Crystal  Symmetry  Case  Functional  Remark  Surface energy γ [J m-2]
V₂O₅ (vanadia)  Pnma, #62  (103) slab, terminated by 2 O (out of VO₂) over O (out of VO₂), O, O, V, V, VO (out of VO₂), V (out of VO₂) and 2 O  r²SCAN+rVV10  -  0.4
TiMgK₂O₄(012)  Pca2₁, #29  -  r²SCAN+rVV10  -  0.8
Zr3Ni6Si2  Im-3m  (110) surface  DFT-r2SCAN  -  2.2
TiZr₃O₈(105)  I4̄2m, #121  -  DFT-r2SCAN  -  1.4
Ge₅Te₆(101̄)  C2/m, #12  terminated by Ge₅Te₆ over Ge₅Te₆  r²SCAN+rVV10  -  0.3
Ir₂Mo(001)  I4₁/amd, #141  11.5 Å film  DFT-r2SCAN  -  3.5
AlCr₅(110)  P4/mmm, #123  8.1 Å film  MACE-MPA-0 (machine-learned potential)  -  2.5
Y5Si4  P21/c  (010) surface, ending in half a plane of Y over 2 Si, Si, Si, Y, 3 Y, 3 Y, Y, Si, Si, 2 Si and 2 Y  DFT-r2SCAN  -  1.4
InTi₃S₆(112̄0)  R3̄, #148  8.7 Å film  rev-vdW-DF2  doubtful: it includes the strain energy of another functional's geometry  0.6
FeMnMo₆V₂(101̄0)  R3m, #160  -  DFT-r2SCAN  -  2.9
Sn₂Ni(110)  Fm3̄m, #225  no spin  DFT-r2SCAN  -  0.7
NiHfGe(100)  Pnma, #62  terminated by Hf over Ni  DFT-r2SCAN  -  2.4
LiAgZn₂Si₂O₈H₂(001)  P1, #1  -  r²SCAN+D4  -  0.5
MnMgS₂(130)  Pmn2₁, #31  -  r²SCAN+rVV10  -  0.7
Rh₂LaP₂(100)  P4/nmm, #129  12.5 Å film  DFT-r2SCAN  -  1.0
Ti₅Si(0001)  R32, #155  -  DFT-r2SCAN  -  2.2